DFT results

Q: What does DFT-r2SCAN give for Cd4HgSeTe4 (Imm2, No. 44)?
A: The unit-cell volume is 679.9 Å³ and the number of formula units Z is 2.

Q: What does optB86b-vdW give for LiB6C8N6 (Pmm2)?
A: The unit-cell volume (Z = 1) is 179.3 Å³.